Simulation summary

- KBeF₃ (space group P2₁2₁2₁): r²SCAN shifted to the HSE06 gap refractive index in the long-wavelength limit 1.34, high-frequency dielectric constant ε_∞ 1.80, n at 589 nm 1.35, long-wavelength Δn 0.002, birefringence Δn at 589 nm 0.002, Abbe number 130
- Y6AmO12 (space group R-3): r²SCAN shifted to the HSE06 gap refractive index in the long-wavelength limit 2.09, high-frequency dielectric constant ε_∞ 4.37, n at 589 nm 2.31, long-wavelength Δn 0.067, birefringence Δn at 589 nm 0.081, E_onset (direct absorption, α = 1/μm) 2.09 eV